Calculated properties

With DFT-r2SCAN, we obtain for Sr2Ru3O10 (P-1) a bulk modulus divided by modulus of rigidity of 2.62, a longitudinal acoustic velocity of 4.63 km s⁻¹, a S-wave velocity VS of 2.33 km s⁻¹, a mean sound velocity vm of 2.61 km s⁻¹, a Debye temperature θD of 329 K and a glass limit of κ_lat of 0.92 W/(m K).
Calculations on K4As3 (Cmcm, no. 63) with r²SCAN+rVV10 yield a cell volume per atom of 32.2 Å³/atom.